{"compound": "NiSnTeO₆", "space_group": "P3̄1c, #163", "system": "temp. 300 K", "method": "r2SCAN+U", "lattice thermal conductivity (a) [W/(m K)]": 24, "lattice thermal conductivity (b) [W/(m K)]": 24, "lattice thermal conductivity (c) [W/(m K)]": 25}
{"compound": "SrPdVO₅", "space_group": "P1̄, #2", "system": "temp. 600 K", "method": "r2SCAN", "lattice thermal conductivity (a) [W/(m K)]": 1.9, "lattice thermal conductivity (b) [W/(m K)]": 2.0, "lattice thermal conductivity (c) [W/(m K)]": 2.9}
{"compound": "cristobalite-type BAsO4", "space_group": "I-4", "system": "at 600 K", "method": "r2SCAN", "lattice thermal conductivity [W/(m K)]": 16, "isotopically pure lattice thermal conductivity [W/(m K)]": 16, "lattice thermal conductivity in 100 nm grains [W/(m K)]": 11, "lattice thermal diffusivity [mm²/s]": 5.4, "isochoric heat capacity [MJ/(m³ K)]": 3.04, "heat capacity weighted anharmonic linewidth percent of frequency": 1.7}
{"compound": "Ca₂ScVO₆", "space_group": "P2₁/c, #14", "system": "temp. 300 K", "method": "r2SCAN", "lattice thermal conductivity (a) [W/(m K)]": 3.3, "lattice thermal conductivity (b) [W/(m K)]": 3.1, "lattice thermal conductivity (c) [W/(m K)]": 3.3}
{"compound": "W2SeS3", "space_group": "Pm", "system": "at 300 K", "method": "r2SCAN+rVV10", "lattice thermal conductivity (a) [W/(m K)]": 85, "lattice thermal conductivity (b) [W/(m K)]": 96, "lattice thermal conductivity (c) [W/(m K)]": 24}
{"compound": "La₃BeInS₇", "space_group": "P6₃, #173", "system": "temp. 600 K", "method": "r2SCAN", "lattice thermal conductivity (a) [W/(m K)]": 0.87, "lattice thermal conductivity (b) [W/(m K)]": 0.87, "lattice thermal conductivity (c) [W/(m K)]": 1.4}
{"compound": "Cu₂CrS₄", "space_group": "I4̄2m, #121", "system": "temp. 600 K", "method": "r2SCAN+rVV10", "lattice thermal conductivity [W/(m K)]": 3.9, "isotopically pure lattice thermal conductivity [W/(m K)]": 3.9, "lattice thermal conductivity in 100 nm grains [W/(m K)]": 2.9, "lattice thermal diffusivity [mm²/s]": 1.9, "isochoric heat capacity [MJ/(m³ K)]": 2.06, "heat capacity weighted anharmonic linewidth percent of frequency": 3.3}
{"compound": "double perovskite Sr₂CuWO₆", "system": "temp. 300 K", "method": "r2SCAN", "lattice thermal conductivity [W/(m K)]": 2.6, "isotopically pure lattice thermal conductivity [W/(m K)]": 2.6, "lattice thermal conductivity in 100 nm grains [W/(m K)]": 2.2, "lattice thermal diffusivity [mm²/s]": 0.97, "isochoric heat capacity [MJ/(m³ K)]": 2.69, "heat capacity weighted anharmonic linewidth percent of frequency": 4.2}
{"compound": "Gd₄B₄O₁₁F₂", "space_group": "C2/c, #15", "system": "temp. 600 K", "method": "r2SCAN", "lattice thermal conductivity [W/(m K)]": 1.3, "isotopically pure lattice thermal conductivity [W/(m K)]": 1.3, "lattice thermal conductivity in 100 nm grains [W/(m K)]": 1.3, "lattice thermal diffusivity [mm²/s]": 0.38, "isochoric heat capacity [MJ/(m³ K)]": 3.47, "heat capacity weighted anharmonic linewidth percent of frequency": 5.8}
{"compound": "CuCr₄GeS₈", "space_group": "F4̄3m, #216", "system": "temp. 600 K", "method": "r2SCAN", "remark": "metallic, and in good metals electrons carry most of the heat; the lattice part leaves out scattering by electrons, so may be too high", "lattice thermal conductivity [W/(m K)]": 3.8, "isotopically pure lattice thermal conductivity [W/(m K)]": 3.8, "lattice thermal conductivity in 100 nm grains [W/(m K)]": 2.8, "lattice thermal diffusivity [mm²/s]": 1.7, "isochoric heat capacity [MJ/(m³ K)]": 2.25, "heat capacity weighted anharmonic linewidth percent of frequency": 2.1}
{"compound": "ordered MgSe₀.₅S₀.₅", "space_group": "P4̄m2, #115", "system": "temp. 600 K", "method": "r2SCAN", "lattice thermal conductivity (a) [W/(m K)]": 9.8, "lattice thermal conductivity (b) [W/(m K)]": 9.8, "lattice thermal conductivity (c) [W/(m K)]": 7.7}
{"compound": "SrRuN₃", "space_group": "P2/m, #10", "system": "temp. 600 K", "method": "r2SCAN", "remark": "metallic, and in good metals electrons carry most of the heat; the lattice part leaves out scattering by electrons, so may be too high", "lattice thermal conductivity [W/(m K)]": 1.7, "isotopically pure lattice thermal conductivity [W/(m K)]": 1.7, "lattice thermal conductivity in 100 nm grains [W/(m K)]": 1.5, "lattice thermal diffusivity [mm²/s]": 0.67, "isochoric heat capacity [MJ/(m³ K)]": 2.56, "heat capacity weighted anharmonic linewidth percent of frequency": 5.9}
{"compound": "CsBa₂SnS₄Cl", "space_group": "I4/mcm, #140", "system": "temp. 600 K", "method": "r2SCAN+rVV10", "lattice thermal conductivity [W/(m K)]": 0.65, "isotopically pure lattice thermal conductivity [W/(m K)]": 0.66, "lattice thermal conductivity in 100 nm grains [W/(m K)]": 0.58, "lattice thermal diffusivity [mm²/s]": 0.48, "isochoric heat capacity [MJ/(m³ K)]": 1.36, "heat capacity weighted anharmonic linewidth percent of frequency": 7.5}
{"compound": "SnBSe₃", "space_group": "P1, #1", "system": "temp. 600 K", "method": "r2SCAN+rVV10", "lattice thermal conductivity [W/(m K)]": 0.62, "isotopically pure lattice thermal conductivity [W/(m K)]": 0.63, "lattice thermal conductivity in 100 nm grains [W/(m K)]": 0.52, "lattice thermal diffusivity [mm²/s]": 0.38, "isochoric heat capacity [MJ/(m³ K)]": 1.62, "heat capacity weighted anharmonic linewidth percent of frequency": 6.3}
{"compound": "Cs6K3AlSb4", "space_group": "P63/mmc", "system": "at 300 K", "method": "r2SCAN+rVV10", "lattice thermal conductivity [W/(m K)]": 0.50, "isotopically pure lattice thermal conductivity [W/(m K)]": 0.50, "lattice thermal conductivity in 100 nm grains [W/(m K)]": 0.42, "lattice thermal diffusivity [mm²/s]": 0.52, "isochoric heat capacity [MJ/(m³ K)]": 0.96, "heat capacity weighted anharmonic linewidth percent of frequency": 2.9}
{"compound": "B₂AsP", "space_group": "P4̄m2, #115", "system": "temp. 300 K", "method": "r2SCAN", "lattice thermal conductivity [W/(m K)]": 400, "isotopically pure lattice thermal conductivity [W/(m K)]": 430, "lattice thermal conductivity in 100 nm grains [W/(m K)]": 70, "lattice thermal diffusivity [mm²/s]": 190, "isochoric heat capacity [MJ/(m³ K)]": 2.08, "heat capacity weighted anharmonic linewidth percent of frequency": 0.11}
{"compound": "Mg₇SiN₆", "space_group": "Ibam, #72", "system": "temp. 300 K", "method": "r2SCAN", "lattice thermal conductivity [W/(m K)]": 8.4, "isotopically pure lattice thermal conductivity [W/(m K)]": 8.5, "lattice thermal conductivity in 100 nm grains [W/(m K)]": 5.5, "lattice thermal diffusivity [mm²/s]": 3.2, "isochoric heat capacity [MJ/(m³ K)]": 2.64, "heat capacity weighted anharmonic linewidth percent of frequency": 1.9}
{"compound": "ordered Mg₀.₂₅Zn₀.₇₅S", "space_group": "Pm, #6", "system": "temp. 600 K", "method": "r2SCAN", "lattice thermal conductivity [W/(m K)]": 7.1, "isotopically pure lattice thermal conductivity [W/(m K)]": 7.2, "lattice thermal conductivity in 100 nm grains [W/(m K)]": 3.7, "lattice thermal diffusivity [mm²/s]": 3.6, "isochoric heat capacity [MJ/(m³ K)]": 1.98, "heat capacity weighted anharmonic linewidth percent of frequency": 3.5}